Computed values

Crystal & Symmetry & Case & Functional & Result & experiment \\
\hline
Mg$_2$Hg$_2$SF$_6$ & Fd$\bar{3}$m & - & DFT (r2SCAN) & Hg 5d orbital occupancy per atom 9.9; VBM-referenced center of mass of the occupied Hg 5d partial DOS -4.89 eV; S 3p orbital occupancy per atom 4.8; VBM-referenced center of mass of the occupied S 3p partial DOS -3.16 eV; F 2p orbital occupancy per atom 5.8; VBM-referenced center of mass of the occupied F 2p partial DOS -1.69 eV & - \\
intermetallic TiNb$_6$V & Cmmm & - & r²SCAN+SOC & V orbital magnetic moment (spin quantization axis along b) -0.043 Bohr magnetons & - \\
potassium platinum selenide (KPt$_2$Se$_3$) & R$\bar{3}$m & temperature: 600 K & r²SCAN+rVV10 & 50% quantile of the κ$_L$-weighted phonon frequency distribution 27 1/cm; 90% quantile of the κ$_L$-weighted phonon frequency distribution 91 1/cm & - \\
intermetallic YCu$_6$Ga$_6$ & Immm & - & DFT (r2SCAN) & average Bader charge of Y 1.62 e; average Bader charge of Cu -0.25 e; average Bader charge of Ga -0.02 e & - \\
InAlPSb & Pmc2$_1$ & - & PET-OMat-S (machine-learned potential) & frequency of the lowest Γ-point optical mode (negative values denote imaginary frequencies) 35.60 1/cm; average lattice thermal conductivity at 300 K 12.32 W/(m K); Tr(κ$_L$)/3 at 300 K with zero isotopic mass variance 12.40 W/(m K) & - \\
yttrium aluminum oxide (YAlO$_3$) & Pnma & temperature: 300, grain: 20 & DFT (r2SCAN) & largest principal value of the r2SCAN BTE lattice thermal conductivity tensor at 300 K 12.53 W/(m K); mean κ$_{lat}$ at 300 K with no phonon–isotope scattering (r2SCAN phonon BTE) 11.41 W/(m K); four-phonon scattering rate of heat-carrying phonons normalized to their total rate at 300 K (Boltzmann equation, r2SCAN functional) 3.1 %; MFP below which phonons contribute 50% of κ$_{lat}$ at 300 K (r²SCAN, BTE) 91.3 nm; lattice thermal conductivity along the a axis at 300 K from the Boltzmann transport equation with r2SCAN 11.72 W/(m K); b-axis κ$_l$ at T = 300 K obtained by solving the BTE with the r²SCAN functional 9.90 W/(m K) & thermal conductivity 11 W/(m K) (orthorhombic, single crystal, 300 K, undoped) \\
Na$_2$ZnSiO$_4$ & Pc & - & DFT (r2SCAN) & index of refraction for b-polarized light 1.632 & - \\
cubic SrTiO$_3$ & - & - & r²SCAN+rVV10 & DFT (r2SCAN+rVV10) work of adhesion to the silver (111) surface 0.65 J/m²; excess energy per unit area of the interface with silver (111) at the r²SCAN+rVV10 level 2.01 J/m²; wetting ratio with the silver (111) surface calculated using r2SCAN with the rVV10 van der Waals correction 0.27 & - \\